DFT results

Q: What does PBE0 give for C on N's site next to a vacancy of B in h-BN (P63/mmc) (remark: C_N–v_B(-3) may not be converged; C_N–v_B can rearrange into a lower defect; v_B can rearrange into a lower defect)?
A: The binding energy (positive if they attract) (C_N(-1) + v_B(-2) → C_N–v_B(-3)) is -0.86 eV.

Task: estimate the DFT-HSE06 result for the H–P complex (H_i–P_Si) in zinc blende SiGe (an ordered alloy) (remark: P_Si–H_i(+2) can rearrange into a lower defect; P_Si(+1) can rearrange into a lower defect).
Answer: binding energy (positive if they attract) (P_Si(+1) + H_i(+1) → P_Si–H_i(+2)) -0.34 eV

Task: estimate the DFT-r2SCAN result for the vacancy–N complex (V_Mg–N_O) in magnesium monoxide (remark: N_O–v_Mg(+5) may not be converged; N_O–v_Mg can rearrange into a lower defect; N_O(+4) may not be converged).
Answer: binding energy (positive if they attract) (N_O(+4) + v_Mg(+1) → N_O–v_Mg(+5)) 3.86 eV

Q: What does DFT-HSE06 give for the vacancy–F complex (V_Ge–F_O) in hexagonal germanium(IV) oxide (remark: F_O–v_Ge can rearrange into a lower defect; v_Ge can rearrange into a lower defect)?
A: The binding energy (positive if they attract) (between neutral defects) is 4.32 eV.

Task: estimate the DFT-HSE06 result for the vacancy–Sr complex (V_La–Sr_La) in A-lanthanum sesquioxide (remark: the host may rearrange around Sr_La–v_La(-2); the host may rearrange around v_La(-1)).
Answer: binding energy (positive if they attract) (Sr_La(-1) + v_La(-1) → Sr_La–v_La(-2)) 0.22 eV

Q: What does DFT-r2SCAN give for the H–H complex (H_i–H_i) in zinc monoselenide?
A: The binding energy (positive if they attract) (H_i(+1) + H_i(+1) → H_i–H_i(+2)) is -0.39 eV and the binding energy (positive if they attract) (H_i(-1) + H_i(+1) → H_i–H_i(0)) is 2.59 eV.

Task: estimate the DFT-HSE06 result for the vacancy–La complex (V_F–La_Ca) in fluorite calcium difluoride (remark: the host may rearrange around La_Ca(-2); some electrons of La_Ca(-2) may be the host's own; a lower state of La_Ca(-2) may be missing).
Answer: binding energy (positive if they attract) (Fermi level at the conduction band's bottom) -0.06 eV

Q: What does DFT-HSE06 give for the Ta–P complex (Ta_Mo–P_S) in 2H-moly disulfide (#194)?
A: The binding energy (positive if they attract) (P_S(-1) + Ta_Mo(-1) → P_S–Ta_Mo(-2)) is -0.77 eV.

Q: What does DFT-r2SCAN give for the N–Al complex (N_O–Al_Ga) in indium gallium zinc oxide (#10) (an ordered alloy)?
A: The binding energy (positive if they attract) (Al_Ga(0) + N_O(0) → Al_Ga–N_O(0)) is -0.15 eV and the binding energy (positive if they attract) (Al_Ga(0) + N_O(-1) → Al_Ga–N_O(-1)) is -0.26 eV.

Q: What does DFT-HSE06 give for N on O's site next to a vacancy of Al in theta-Al2O3 (C2/m) (remark: N_O–v_Al(-4) may not be converged; N_O–v_Al can rearrange into a lower defect; v_Al(-3) may not be converged)?
A: The binding energy (positive if they attract) (N_O(-1) + v_Al(-3) → N_O–v_Al(-4)) is -1.31 eV.

Task: estimate the DFT-HSE06 result for Be on Ga's site next to Si on Ga's site in beta-Ga2O3 (C2/m).
Answer: binding energy (positive if they attract) (Fermi level at the host's own trapped hole's level) -0.34 eV, binding energy (positive if they attract) (Fermi level at mid-gap) 0.35 eV, binding energy (positive if they attract) (Fermi level at the conduction band's bottom) 0.35 eV and binding energy (positive if they attract) (between neutral defects) 3.34 eV

Q: What does DFT-HSE06 give for the vacancy–Ge complex (V_Y–Ge_Y) in C-type yttrium sesquioxide?
A: The binding energy (positive if they attract) (Ge_Y(+1) + v_Y(-3) → Ge_Y–v_Y(-2)) is 1.28 eV.

Task: estimate the DFT-HSE06 result for the Cu–Al complex (Cu_i–Al_Si) in alpha-quartz silicon(IV) oxide (#154) (remark: the host may rearrange around Al_Si–Cu_i(-2); the host may rearrange around Cu_i(-1)).
Answer: binding energy (positive if they attract) (Al_Si(-1) + Cu_i(-1) → Al_Si–Cu_i(-2)) -0.41 eV

Q: What does DFT-HSE06 give for the P–F complex (P_Si–F_O) in zircon-type hafnium(IV) silicate (remark: some electrons of F_O–P_Si(-6) may be the host's own; F_O–P_Si(-6) may not be converged; the host may rearrange around F_O–P_Si(-6); the host may rearrange around F_O(-1); some electrons of P_Si(-5) may be the host's own; P_Si(-5) may not be converged)?
A: The binding energy (positive if they attract) (Fermi level at the conduction band's bottom) is 1.39 eV.

Q: What does DFT-r2SCAN give for Ca on Ga's site next to a vacancy of Ga in wurtzite GaN (P63mc) (remark: Ca_Ga–v_Ga can rearrange into a lower defect)?
A: The binding energy (positive if they attract) (Ca_Ga(-1) + v_Ga(-2) → Ca_Ga–v_Ga(-3)) is -0.41 eV.

Q: What does DFT-HSE06 give for the Y–Si complex (Y_Hf–Si_Hf) in baddeleyite-type hafnium(IV) oxide (remark: some electrons of Si_Hf–Y_Hf(-3) may be the host's own; some electrons of Si_Hf(-2) may be the host's own)?
A: The binding energy (positive if they attract) (Si_Hf(-2) + Y_Hf(-1) → Si_Hf–Y_Hf(-3)) is -0.15 eV.